DFT results

DFT (r2SCAN) predicts that intermetallic NiAl3 (Pnma, orthorhombic) has a mean phonon frequency (Ni) of 206 cm-1 and a mean phonon frequency (Al) of 259 cm-1.

r2SCAN + spin-orbit coupling predicts that SnMnCu2Se3S (Cm, monoclinic) has a magnetic anisotropy constant of 0.10 MJ/m³ and a magnetic anisotropy energy of 0.12 meV per magnetic atom.

DFT (r2SCAN) predicts that the yttrium oxide Y2O3 (R-3c, rhombohedral) has a distance to the next valence band of 0.00 eV.

DFT (r2SCAN) gives a-Si25.1B8Ca4.9O52.1N9.9 (remark: a learned potential made the glass) a static dielectric constant of 5.581.

PBEsol+DMFT predicts that CuS2O7 (P-1) (at 3 GPa) has a largest lasting moment of a d shell in the paramagnet of 0.944 μB and a largest instantaneous moment of a d shell of 0.977 μB.

DFT (r2SCAN) predicts that intermetallic W2RuCu (P4/mmm, tetragonal) has an elastic constant C13 of 220.0 GPa, an elastic constant C33 of 399.5 GPa, an elastic constant C44 of 151.6 GPa and a Poisson's ratio (Hill average) of 0.330.

hybrid DFT (HSE06) predicts that RaAgSF (P4/nmm) (-1.5% uniaxial strain along [001]) has a calculated band gap of 2.3 eV.

r2SCAN+rVV10 with HSE06 band edges predicts that cubic Si (110) deposited on orthorhombic AlInN2 (100) [wurtzite (11-20)] has a valence offset (film less substrate) of 1.27 eV and a conduction offset (film less substrate) of -0.126 eV.

r2SCAN + spin-orbit coupling gives mobile electrons in indium tin fluoride InSnF3 (Cm, monoclinic) a Seebeck coefficient at 300 K (doping 1e+18 per cm³) of -593 μV/K, a Seebeck coefficient at 300 K (doping 1e+19 per cm³) of -396 μV/K, a Seebeck coefficient at 300 K (doping 1e+20 per cm³) of -209 μV/K and a Seebeck coefficient at 300 K (doping 1e+21 per cm³) of -72 μV/K.

r2SCAN+D3(BJ) gives the platinum nickel selenide Pt3NiSe8 (R-3m, rhombohedral) a volume of 22 Å³/atom.

DFT (r2SCAN) predicts that the Nb2CAs MAX phase(10-10) surface (outermost layer As (out of Nb2As), subsurface 2 Nb (out of Nb2As) and 2 C) has a tensile surface stress averaged over directions of 1.6 N/m.

r2SCAN+rVV10 gives the Ba4Si3Br2(010) surface (P21/c, monoclinic) (outermost layer Ba, subsurface Ba and Ba) a tensile surface stress averaged over directions of 0.4 N/m.